First-principles data

cubic Hg₃S₂F₂ [I2₁3, #199] by r²SCAN -> bulk modulus 39.6 GPa
triclinic lanthanum bismuth oxide (La₁₀Bi₈O₂₇) [P1, #1] by r²SCAN -> bulk modulus 59.4 GPa
monoclinic SrGe₃S₄ [Pm, #6] by r²SCAN -> bulk modulus 39.1 GPa
hexagonal V₄InC₂As [P6̄m2, #187] by r²SCAN -> bulk modulus 159 GPa
La2GaAl [Amm2] by r²SCAN -> bulk modulus 45.9 GPa
tetragonal calcium ruthenium copper germanide (Ca₂Ru₃CuGe₄) [P4̄m2, #115] by r²SCAN -> bulk modulus 101 GPa
orthorhombic FeBON [Pmc2₁, #26] by r²SCAN -> bulk modulus 236 GPa